We ran DFT (r2SCAN) on orthorhombic Ru4MnTa3 (Pmmm) and found that its field gradient Vzz (Mn) is -0.97 ×10²¹ V/m², its field gradient's asymmetry (Mn) is 0.58, its quadrupole coupling size (Mn) is 7.73 MHz and its highest NQR line (Mn) is 2.19 MHz. We ran r²SCAN+rVV10 on rhombohedral Pt3RhBa8 (R-3m) and found that its resistivity times mean free path along worst axis is 45.6 ×10⁻¹⁶ Ω m². We ran DFT (r2SCAN) on the rhombohedral BiIn6(11-20) surface (R-3) (outermost layer a half-occupied layer of Bi, subsurface In) and found that its outer atoms move out from slab middle (Bi) is -0.52 Å. When triclinic In2Zn2MgSe6 (P1) is calculated with DFT (r2SCAN), the lowest optical phonon at the zone centre (negative if imaginary) is 46.49 cm⁻¹. When monoclinic NbTi4Hf (P21/m) is calculated with DFT (r2SCAN), the formation energy is 0.07 eV/atom. When a Hg0.5Mg0.5S0.0625Te0.9375/CdTe heterostructure, coherently strained to (001)-oriented CdTe is calculated with HSE06 + spin-orbit coupling, the electron barrier from the first layer into the second is 0.172 eV, the hole barrier from the first layer into the second is -0.039 eV, the calculated first layer's gap is 1.133 eV and the calculated second layer's gap is 1.266 eV. We ran r²SCAN+rVV10 on the stannite-type InZn2CuS4(110) surface and found that its surface semilocal electron affinity is 4.22 eV and its surface semilocal ionisation energy is 5.52 eV. When an As-on-Zn antisite defect in monoclinic BaZn2As2O8 (P21/c) (Wyck. 4e, frac. coords 0.43 0.08 0.72, defect's lowest-energy growth limit) is calculated with r²SCAN with HSE06 band edges (remark: further charges may be stable), the formation energy with Fermi level at valence band top (charge +1) is -1.55 eV. When orthorhombic Ga5Pt3Y2 (Cmc21) is calculated with DFT (r2SCAN), the plasma frequency is 3.73 eV, the rms Fermi velocity is 4.90 ×10⁵ m/s, the resistivity times mean free path is 18.6 ×10⁻¹⁶ Ω m², the lowest plasma frequency is 1.92 eV, the highest plasma frequency is 5.37 eV and the resistivity times mean free path along best axis is 9.60 ×10⁻¹⁶ Ω m². We ran r²SCAN+rVV10 on R-3m Ba3As2O8(01-12) on I-42d CuInS2(110) and found that its work of separation is 0.829 J/m², its shortest distance across is 2.16 Å and its interface dipole is -2.00 eV. When monoclinic Y6AsTe3Se2 (C2/m) is calculated with r²SCAN+rVV10, the permittivity at 633 nm (ε1) is -2.2 and the permittivity at 633 nm (ε2) is 6.0. We ran DFT (r2SCAN) on an interstitial B atom in non-crystalline LaO (atomic ratio La:O = 40:60) (site average) (remark: the same calculation in HSE06 failed its lab check; a learned potential made the glass) and found that its transition level above valence band (+3/+2) is 3.06 eV, its transition level above valence band (+2/+1) is 3.13 eV and its transition level above valence band (+3/+1) is 3.09 eV. When monoclinic GaBa8N2 (C2/m) is calculated with r²SCAN+rVV10, the electrons per atom (filled shells, Ba 5p) is 6.0, the band centre from the Fermi level (filled shells, Ba 5p) is -14.12 eV, the electrons per atom (filled shells, Ga 4s) is 1.8, the band centre from the Fermi level (filled shells, Ga 4s) is -5.47 eV, the electrons per atom (filled shells, Ga 4p) is 3.0 and the band centre from the Fermi level (filled shells, Ga 4p) is -0.70 eV. We ran DFT-PBEsol on trigonal CuAuLu2Ge2 (P3m1) (remark: without LO-TO splitting) and found that its highest zone-center phonon frequency is 214 cm-1. When SnHF3 (P21/c) is calculated with r²SCAN+rVV10, the energy above hull is 16 meV/atom, the cohesive energy is 3.82 eV/atom, the density is 4.16 g/cm³ and the formation energy with spin-orbit coupling is -2.120 eV/atom. When monoclinic Mn2Na3SbO6 (C2/m) is calculated with r²SCAN+U, the net magnetic moment is 0.00 μB/atom. When tetragonal WTa2O6 (P42/mnm) is calculated with r²SCAN+U, the energy above hull is 150 meV/atom and the density is 9.98 g/cm³. When orthorhombic Ga7Co5Y (Imm2) is calculated with DFT (r2SCAN), the log moment slope with log volume is 1.27 and the hydrostatic bulk modulus is 132 GPa. When the monoclinic IrCuSr3O6(010) surface (C2/c) (outermost layer Sr2O2, subsurface Sr) is calculated with DFT (r2SCAN), the outer atoms move out from slab middle (Sr) is -0.15 Å and the outer atoms move out from slab middle (O) is -0.02 Å. When orthorhombic TaHfAs (Pnma) is calculated with DFT (r2SCAN), the ratio of the second-greatest to the greatest of the three principal plasma energies is 0.97, the share of sunlight that a flat surface absorbs is 45 %, the transmittance of daylight through a film 200 nm thick is 0.00 %, the plasmonic quality −ε1/ε2 at 555 nm is 0.00, the reflectance at 555 nm is 53 % and the contrast of the reflectance between polarisations at 555 nm is 5 points. We ran DFT (r2SCAN) on a (100)-oriented surface of orthorhombic AgSbS2 (silver antimony sulfide) (Pnma) (12.3-Å-thick slab) and found that its surface energy is 0.38 J/m2. We ran r²SCAN+U on monoclinic FeMnSi2O6 (C2/c) (calculated at 300 K) and found that its median free path (heat carriers) is 16 nm, its median speed (heat carriers) is 3.3 km/s and its median lifetime (heat carriers) is 4.4 ps. We ran DFT-PBEsol on rhombohedral AlGa3B3N7 (R3m) (remark: without LO-TO splitting) and found that its highest zone-center phonon frequency is 1195 cm-1. When tetragonal PtCs3H5 (P4/mbm) is calculated with DFT (r2SCAN), the volume is 23.0 Å³/atom. We ran DFT (r2SCAN) on Pt9SnSb2 (P2/m) and found that its states at the Fermi level per eV per atom of its element (Pt 5d) is 0.43, its states at the Fermi level per eV per atom of its element (Sn 5s) is 0.041, its states at the Fermi level per eV per atom of its element (Sn 5p) is 0.11, its states at the Fermi level per eV per atom of its element (Sb 5s) is 0.079 and its states at the Fermi level per eV per atom of its element (Sb 5p) is 0.49. We ran DFT (r2SCAN) on monoclinic RbZnH2Se2O6Br (P2/c) (calculated at 300 K) and found that its cubic forces at classical thermal displacements percent of harmonic is 17. When layered lithium cobalt oxide (R-3m) is calculated with HSE06+D3, the elastic constant C33 is 268 GPa, the elastic constant C44 is 79.0 GPa and the elastic constant C66 is 164 GPa. We ran HSE06 + spin-orbit coupling on hole transport in orthorhombic PbS (lead sulfide) (Cmcm) and found that its Seebeck coefficient at 300 K (doping 1e+18 per cm³) is 421 μV/K, its Seebeck coefficient at 300 K (doping 1e+19 per cm³) is 236 μV/K, its Seebeck coefficient at 300 K (doping 1e+20 per cm³) is 110 μV/K and its Seebeck coefficient at 300 K (doping 1e+21 per cm³) is 33 μV/K. We ran DFT (r2SCAN) on monoclinic Eu2SiS4 (europium thiosilicate) (P21/m) and found that its mean Bader basin volume (Eu) is 20.3 Å³, its mean Bader basin volume (Si) is 5.4 Å³ and its mean Bader basin volume (S) is 29.9 Å³. We ran DFT (r2SCAN) on monoclinic MgSnAs2O8 (C2/m) (calculated at 600 K) and found that its cubic forces at classical thermal displacements percent of harmonic is 21, its four phonon percent of heat carrying phonons scattering is 9 and its tunnelling percent of conductivity is 11. We ran DFT-PBEsol on tetragonal SrAl2S4 (strontium thioaluminate) (I422) and found that its static dielectric constant is 9.4. We ran DFT (r2SCAN) on tetragonal Ni2KS2 (I4/mmm) and found that its magnetisation is 0.36 T and its spin polarisation at Fermi level is -39 %.